First-principles data

r2SCAN gives Sc₄N₃F₂ (C2/m) a modulus of rigidity (G) of 80.8 GPa, an E of 202 GPa, a transverse contraction ratio of 0.25, a density of 3.81 g/cm3, an incompressibility K of 133 GPa and a universal anisotropic index of 0.75.

r2SCAN+rVV10 with HSE06 band edges gives P63/mmc MnSb(10-11) on Pnma BaH2(001) (remark: this method failed a lab check: a barrier's change between two metals on one substrate) an E_F − E_v at the interface of 3.15 eV.

r2SCAN+rVV10 predicts that Cs₄BeBi₂ (R-3m) has a net spin moment of 0.0 μB per atom.

r2SCAN gives Pd₃Pt₄Sn (Pmma) a mean Bader charge on palladium atoms of 0.03 e, a mean Bader charge on platinum atoms of -0.31 e and a mean Bader charge on tin atoms of 1.16 e.

r2SCAN+rVV10 predicts that Sc₄InTe₆ (Cmcm) has an incompressibility of 42 GPa.

HSE06 predicts that NaAlTe₂ (I4/mcm) has a calculated min. direct gap of 2.07 eV, a density of 4.34 g/cm3 and an energy above the convex hull of competing phases of 14 meV/atom.

r2SCAN predicts that Rh₃B₂ (Fdd2) has an imaginary dielectric function ε_2 (interband only) at 0.5 eV of 69, an imaginary dielectric function ε_2 (interband only) at 0.75 eV of 40, an imaginary dielectric function ε_2 (interband only) at 1 eV of 29, an imaginary dielectric function ε_2 (interband only) at 1.25 eV of 25, an imaginary dielectric function ε_2 (interband only) at 1.5 eV of 21 and an imaginary dielectric function ε_2 (interband only) at 2 eV of 16.

r2SCAN+D4 gives gallium arsenide a total (electronic + ionic) dielectric constant of 13. In the lab, GaAs (F-43m) shows a static permittivity of 13 (zincblende).

HSE06 predicts that CoPdAu (P4/nmm) has a calculated bandgap of 0.0 eV.

r2SCAN predicts that Ba₂Ta₁₅O₃₂ (R-3) has an average phonon wavenumber of 348 cm^-1, a T_D derived from the average phonon frequency of 668 K, a largest frequency gap in the phonon band structure of 82 cm^-1, a vibrational energy at 0 K of 64.8 meV/atom and a specific heat c_v at 298 K of 0.269 J/g·K.

r2SCAN predicts that Mn₄Co₅Al (P4/mmm) has a misfit strain for the best simple symmetry-preserving match to GaAs(001) of 0.8 %.

r2SCAN+rVV10 shifted to the HSE06 gap predicts that Sr₄SiP₄ (P-43n) has a long-wavelength limit of the optical refractive index n_∞ of 2.72, an ion-clamped dielectric constant of 7.42, a refractive index at 589 nm of 3.30, an optical absorption edge at 1 μm⁻¹ (direct transitions only) of 2.07 eV, a calculated absorption onset energy minus bandgap of 0.07 eV and an optical absorption edge at 10 μm⁻¹ (direct transitions only) of 2.42 eV.

r2SCAN gives wolframite-type scandium tantalate (P2/c) a size of the Ta NMR quadrupolar coupling C_Q of 1047 MHz and a maximum tantalum nuclear quadrupole resonance (NQR) frequency of 218 MHz.

r2SCAN gives lithium zinc phosphate (Cc) (remark: of the electrons alone, at long wavelengths) a refractive index of 1.60 and a birefringence δ of 0.0106.

r2SCAN+U gives BaCd₂CoF₈ (P2/m) a site-projected magnetic moment of Co of 2.66 Bohr magnetons.

DD-r2SCANH with spin-orbit coupling predicts that ordered Cd₀.₇₅Zn₀.₂₅P₂ (P2₁) has a calculated bandgap of 2.1 eV.

r2SCAN+U predicts that NiSiO3 (C2/c) has a net spin moment of 0.0 μB per atom.

r2SCAN+rVV10 predicts that Tl2MnSnTe4 (I-42m) (at 300 K) has an a-axis κ_ph within one 100 nm crystallite of 0.23 W/m-K, a κ_L along b in a single 100 nm grain of 0.23 W/m-K and a phonon thermal conductivity in the c direction inside one 100 nm grain of 0.59 W/m-K.

r2SCAN predicts that Fe₃Ni₁₂Ga (P4/mmm) has a (ρλ)_max (worst transport axis) of 13.5 ×10⁻¹⁶ Ω m² and a charge-current spin polarization P_j of 68 %.

PBEsol gives barium aluminum niobate (Fm-3m) (remark: doubtful) an average electron effective mass of 0.96 m₀.

r2SCAN+U gives Cu₂CrF₆ (Pnnm) a number of 3d electrons per copper atom in filled states of 9.5, an occupied Cu 3d band center relative to the Fermi level of -2.88 eV, a number of 3d electrons per chromium atom in filled states of 3.9, an occupied Cr 3d band center relative to the Fermi level of -4.13 eV, a number of 2p electrons per fluorine atom in filled states of 5.7 and an occupied F 2p band center relative to the Fermi level of -6.06 eV.

r2SCAN+U gives the (10-10) facet of MgZnCoF₆ (P-31c) (ZnCoF₄ termination above Mg₂F₄, from the bulk band edges) a surface ionisation energy of 6.5 eV.

r2SCAN predicts that HoP₅O₁₄ (C2/c) has a mean Bader charge on holmium atoms of 2.41 e, a mean Bader charge on phosphorus atoms of 3.88 e and a mean Bader charge on oxygen atoms of -1.56 e.

r2SCAN predicts that interstitial H in PtO (P42/mmc) has a binding energy of a single interstitial H atom of -0.28 eV, an excess volume of the cell with one added H atom over the pristine cell of 4.9 Å^3 and a ΔM_tot of the cell on adding one H atom of 0.00 Bohr magnetons.